Ir2BeAl [Fm-3m] | DFT-r2SCAN | unit cell volume (Z = 4): 195.4 Å³ | volume per atom: 12.21 Å³
Zn2Hg2S2TeSe [Pm] | Stillinger-Weber (force field) | cell volume V: 202.6 Å³ | number of atoms in the cell: 8
Sr2YCu4O8 [Cmmm] | DFT-r2SCAN | unit cell volume: 379.5 Å³ | number of atoms in the cell: 30
Fe2PtNi [Cmmm] | DFT-PBEsol | unit cell volume (Z = 2): 97.70 Å³
1T-nickel ditelluride [P-3m1] | PBE+D3(BJ) | cell volume (3 atoms): 65.32 Å³
BaCaAl8 [Cmmm] | DFT-PBE | unit cell volume: 450.9 Å³ | number of formula units Z: 2
CsYHgS3 [Cmcm] | DFT-r2SCAN | unit cell volume: 695.7 Å³ | number of formula units Z: 4
Ba2Mn3CuSb3Te [P4/nmm] | DFT-r2SCAN | unit cell volume (Z = 2): 552.6 Å³
AgBiS2 [P4mm] | PBEsol+D3 | conventional cell volume (4 atoms): 86.39 Å³
VNi2Pb [Fm-3m] | DFT-PBE | conventional cell volume: 235.1 Å³ | number of atoms in the cell: 16
ordered Ti0.5Zr0.5 [Pmmn] | PET-MAD-S 1.6 (machine-learned potential) | volume of the unit cell: 82.76 Å³ | number of atoms in the cell: 4
half-Heusler TiCoAs [F-43m] | MS2 | unit-cell volume (Z = 4): 171.1 Å³
Cd2ZnSeTe2 [Imm2] | Stillinger-Weber (force field) | unit cell volume (12 atoms): 359.1 Å³
LiPdIn2 [Fm-3m] | r²SCAN+rVV10 | unit cell volume (Z = 4): 277.0 Å³ | volume per atom: 17.31 Å³
GdYPI2 [P3m1] | r²SCAN+rVV10 | cell volume (Z = 1): 154.4 Å³
MnCo2Ga3 [P4/mmm] | DFT-r2SCAN | volume of the unit cell: 74.40 Å³ | number of atoms in the cell: 6 | volume per atom: 12.40 Å³
BaPt2In4 [Pnma] | DFT-r2SCAN | cell volume (Z = 4): 681.5 Å³
Y5CuTe4 [I4/m] | PET-OMat-S (machine-learned potential) | unit cell volume (20 atoms): 568.7 Å³
PrGaO3 [Pnma] | DFT-r2SCAN | unit cell volume (Z = 4): 233.8 Å³
CaTl2As2 [P63/mmc] | DFT-r2SCAN | unit-cell volume (Z = 2): 285.2 Å³
Pb3HgSTe3 [R3m] | DFT-PBEsol | unit cell volume (hexagonal axes): 713.4 Å³ | number of atoms in the cell: 24
FeTa2Te6 [C2/m] | r²SCAN+rVV10 | unit-cell volume: 478.1 Å³ | number of atoms in the cell: 18 | volume per atom: 26.56 Å³
Cs3AuPb4 [Pmmn] | DFT-r2SCAN | unit cell volume (Z = 2): 731.0 Å³ | volume per atom: 45.69 Å³
Ni(OH)2 [Pmn21] | DFT-HSE06 | cell volume: 75.00 Å³ | number of formula units Z: 2
SnWSe4 [P2/m] | rev-vdW-DF2 | volume of the conventional unit cell: 143.8 Å³ | number of atoms in the cell: 6
CrHfF6 [R-3] | MACE-MPA-0 (machine-learned potential) | conventional cell volume (hexagonal axes, 24 atoms): 423.5 Å³
ruthenia (RuO2) [P42/mnm] | DFT-PBEsol | conventional cell volume: 61.68 Å³ | number of formula units Z: 2
zinc fluoroberyllate (ZnBeF4) [Cmcm] | DFT-r2SCAN | conventional cell volume (24 atoms): 261.8 Å³
Al6AsN5 [Cm] | PET-MAD-S 1.6 (machine-learned potential) | cell volume: 289.6 Å³ | number of atoms in the cell: 24 | volume per atom: 12.07 Å³
Cd3HgZn2Se6 [P3m1] | DFT-r2SCAN | unit cell volume (Z = 1): 322.0 Å³
Pd2NiSn [Pmmn] | DFT-PBEsol | volume of the conventional unit cell (8 atoms): 117.4 Å³ | volume per atom: 14.68 Å³
SnSi3Ge4 [P-43m] | DFT (LDA) | cell volume V: 179.5 Å³ | number of atoms in the cell: 8